Hf4Ru3Rh (Pmmm)
functional: r2SCAN
plasma frequency: 4.39 eV
vF,rms: 5.31 ×10⁵ m/s
product of electrical resistivity ρ and carrier mean free path λ: 14.8 ×10⁻¹⁶ Ω m²
lowest Drude plasma frequency: 4.16 eV
plasma frequency along the direction where it is highest: 4.55 eV
ρ0λ along the best axis: 13.8 ×10⁻¹⁶ Ω m²

C22H28N2O2S2 (C2)
functional: r2SCAN+rVV10
ratio of bulk modulus to shear modulus: 2.22
vl: 3.67 km s⁻¹
S-wave velocity VS: 1.95 km s⁻¹
vm: 2.18 km s⁻¹
ΘD: 311 K
amorphous limit of the lattice thermal conductivity: 0.97 W m⁻¹ K⁻¹

ZrNb2N (P4/nmm), (1 0 1)-oriented surface, 9.4-Å-thick slab
functional: r2SCAN
surface energy σ: 2.46 J/m2

HgGeSe (Pmn21), (1 0 0)-oriented surface, 7.8-Å-thick slab
functional: HISS
surface EA: 4.16 eV